CuLaSb2 (space group P4/nmm) | r²SCAN+rVV10 | unit cell volume (8 atoms): 197.8 Å³
La2CuIn7 (space group P4mm) | r2SCAN meta-GGA | volume of the unit cell (Z = 1): 258.1 Å³
PtSnHfSe5S (space group P1) | r²SCAN+rVV10 | volume of the unit cell: 222.5 Å³ | number of formula units Z: 1
Hf2Pd (space group I4/mmm) | r²SCAN+rVV10 | unit cell volume: 114.2 Å³ | number of atoms in the cell: 6 | volume per atom: 19.04 Å³
Ni3Mn3GeAs2 (space group P3m1) | r2SCAN meta-GGA | unit cell volume: 131.2 Å³ | number of atoms in the cell: 9
MnSrGe2O7 (space group Cmcm) | PBE+U | unit cell volume: 630.1 Å³ | number of formula units Z: 4 | volume per atom: 14.32 Å³
NiCoAs (space group P4/nmm) | HSE03 | unit cell volume (Z = 2): 72.07 Å³ | volume per atom: 12.01 Å³
InAsO4 (space group P2_1/c) | r2SCAN meta-GGA | volume of the conventional unit cell: 129.0 Å³ | number of atoms in the cell: 12 | volume per atom: 10.75 Å³
CoPt (space group Pm-3m) | GGA-PBE | unit cell volume (Z = 1): 27.46 Å³
Ge2H7NS (space group Cc) | rVV10 | volume of the conventional unit cell (44 atoms): 571.6 Å³
Hf3Ru4Al (space group Pmmm) | r2SCAN meta-GGA | volume of the conventional unit cell (8 atoms): 127.9 Å³ | volume per atom: 15.99 Å³
antifluorite Li2Se (space group Fm-3m) | PET-OMAD-S (machine-learned potential) | volume of the unit cell (Z = 4): 210.4 Å³